Simulation summary

HSEsol predicts that orthorhombic GeS2 (space group Fdd2) (remark: it relaxed far from the starting structure) has a calculated minimum direct energy gap of 3.66 eV.

r2SCAN predicts that N3NaY3 (space group P4/mmm) (remark: the magnetic order is undecided) has a magnetic moment per atom of 0.11 μB per atom.

r2SCAN+rVV10 predicts that I2RbTl (space group P4/mmm) has a NN Rb–I separation of 3.69 Å and a NN Tl–I separation of 3.69 Å.

r2SCAN predicts that In3Pd12Ta (space group P4/mmm) has a mean Bader basin volume V_Bader of Ta of 12.8 Å3, a mean Bader basin volume V_Bader of Pd of 16.3 Å3 and a mean Bader basin volume V_Bader of In of 14.8 Å3.

PET-OMat-S (machine-learned potential) gives Al5Fe4Ir (space group P4/mmm) (remark: without LO-TO splitting) a highest optical phonon frequency at Γ of 389 cm-1.

r2SCAN with HSE06 band edges predicts that the point defect H(i) in scheelite-type rubidium periodate has a PL band width W(300 K) for hole capture by the 0 state of 0.74 eV.

r2SCAN+U gives Ti6VO12 (space group P-1) a mean Bader basin volume V_Bader of Ti of 7.6 Å3, a mean Bader basin volume V_Bader of V of 8.0 Å3 and a mean Bader basin volume V_Bader of O of 11.7 Å3.

r2SCAN predicts that Ga12RhY4 (space group Im-3m) (remark: metallic, and in good metals electrons carry most of the heat) has a K/μ of 1.53, a longitudinal wave speed c_L of 4.93 km/s, a transverse elastic wave velocity v_t of 2.92 km/s, a Debye-averaged speed of sound of 3.23 km/s, a θ_D of 364 K and an amorphous limit of the lattice thermal conductivity of 0.86 W m⁻¹ K⁻¹.

HSE06 predicts that GeO4Ti (space group Cmmm) (under 5 GPa) has a calculated smallest direct gap of 2.925 eV.

r2SCAN gives EuGa2Ir (space group Cmcm) a NN Ir–Ga separation of 2.57 Å and a NN Eu–Ir separation of 2.96 Å.

r2SCAN + spin-orbit coupling gives conduction-band electrons in barium pyrovanadate (space group P-1) (remark: The electrons are so heavy that they may hop rather than move in bands, which the calculation assumes) a peak relaxation-time-normalized power factor at 300 K of 0.59 ×10¹⁰ W/(m K² s), a peak relaxation-time-normalized power factor at 600 K of 0.66 ×10¹⁰ W/(m K² s) and a peak relaxation-time-normalized power factor at 900 K of 0.89 ×10¹⁰ W/(m K² s).

r2SCAN+U predicts that BCrNa3O7P (space group P2_1/m) has a spacing between the uppermost valence band and the next one of like spin of 0.01 eV.

AM05 predicts that cubic Laves phase HoIr2 has a formation energy from the elements of -0.78 eV per atom.

r2SCAN+U shifted to the HSE06 gap gives C2FeO6Rb (space group R-3) a refractive index n (λ → ∞) of 1.73, an optical permittivity ε_opt of 2.99, a n(589 nm) of 1.78, a Δn (long-wavelength limit) of 0.220, a birefringence at 589 nm of 0.248 and a reciprocal dispersive power of 18.

r2SCAN+rVV10 predicts that BaLa2O2 (space group I4/mmm) has a magnetic moment per atom of 0.00 μB per atom.

r2SCAN with HSE06 band edges gives crystalline TiZrC2 on amorphous HfSiO4 with 7 O/nm² between them (remark: a learned potential made the glass; doubtful) a p-type Schottky barrier height of 4.503 eV.

r2SCAN with HSE06 band edges predicts that F on O's site in Nb2P4O15 (space group P21) (site 2a at 0.16 0.21 0.32) (remark: further charges may be stable) has a zero-phonon energy for hole capture at a centre of charge 0 of 3.88 eV, a relaxation energy for hole capture in charge state 0 of 1.06 eV, an average phonon energy ⟨ħω⟩ for hole trapping at a defect of charge 0 of 110 meV, a lower-bound estimate of the Huang–Rhys parameter S for hole trapping in charge state 0 of 9.6 and a PL band maximum ħω_max for radiative capture of a VBM hole in charge state 0 of 2.82 eV.

PET-OMat-S (machine-learned potential) predicts that C4CrTiV2 (space group R3m) has a cell volume per atom of 9.1 Å3/atom.

r2SCAN with HSE06 band edges predicts that the point defect V(Ba) in As2BaO8Zn2 (space group P2_1/c) has an unpaired-spin count for q = +1 of 1, an unpaired-spin count for q = 0 of 0.00, an unpaired-spin count for q = -1 of 1 and an unpaired-spin count for q = -2 of 0.00.

r2SCAN predicts that AgAu3Hf2 (space group P4mm) has an abs(m_spin) on Hf (SOC) of 0.14 μB.

r2SCAN+rVV10 gives SiO2 deposited on Si (111), slab 3 of 3 (remark: an idealized interface; not checked against measurements) an ion-clamped inverse interfacial capacitance C_i⁻¹ of 4.7 m²/F and a ΔEOT in the optical (ion-clamped) limit of 1.6 Å.

r2SCAN+U gives BaCrF6Na (space group P312) a m_h* (ab plane) of 44 m₀ and a m*_h,∥c of 33 m₀.

MS2 predicts that Zn3SeTe2 (space group Imm2) has a hole eff. mass (directional harmonic avg.) of 0.230 m₀.

r2SCAN gives Al2SnY2 (space group Cmmm) a reflectance (λ = 450 nm) of 55 %, a reflectance (λ = 550 nm) of 55 %, a reflectance (λ = 633 nm) of 60 % and a reflectance (λ = 650 nm) of 60 %.

r2SCAN gives GeMnTm (space group Pnma) a bare plasma frequency ω_pl of 1.47 eV, a √⟨v_F²⟩ of 1.71 ×10⁵ m/s, a product of electrical resistivity ρ and carrier mean free path λ of 41.7 ×10⁻¹⁶ Ω m², a lowest plasma frequency ω_p of 1.23 eV, an ω_p,max of 1.61 eV and a resistivity scaling figure of merit ρλ for the best axis of 34.1 ×10⁻¹⁶ Ω m².

r2SCAN+rVV10 predicts that O6SbSe2 (space group R3) has an exfoliation energy (E_exf) of 17.8 meV/Å^2, an E_exf per atom of 42 meV atom⁻¹, a monolayer DOS at E_F of 0.23 per eV per atom, a monolayer work function of 4.14 eV and a vertical distance between the top and bottom atoms of a layer of 4.05 Å.

r2SCAN predicts that AlCSc2Sn (space group P4/mmm) has a mean Bader basin volume V_Bader of Sc of 11.1 Å3, a mean Bader basin volume V_Bader of Al of 10.0 Å3, a mean Bader basin volume V_Bader of Sn of 34.3 Å3 and a mean Bader basin volume V_Bader of C of 18.9 Å3.

r2SCAN predicts that Mg2Y2Zn15 (space group R-3m) has a reflectance (λ = 450 nm) of 69 %, a reflectance (λ = 550 nm) of 65 %, a reflectance (λ = 633 nm) of 62 % and a reflectance (λ = 650 nm) of 62 %.

r2SCAN+U predicts that ZnMnCr2O6 (space group R3) has a C15 of -7.0 GPa.

HSE06 predicts that Li2CeThTe4 (space group P2/m) has a calculated band-gap energy of 0.00 eV.

r2SCAN+rVV10 predicts that 121Sb Mössbauer spectroscopy of rock-salt cerium antimonide has a Sb isomer shift relative to InSb of 1.06 mm/s, a Sb quadrupole coupling constant of -0.01 mm/s, an electric field gradient V_zz at Sb of 0.018 ×10²¹ V/m² and a η_Q(Sb) of 0.00.

r2SCAN+rVV10 predicts that C19H13BrOS (space group P-1) has an E_hull of 191 meV atom⁻¹, a cohesion energy of 5.28 eV per atom and a crystal density of 1.72 g/cm3.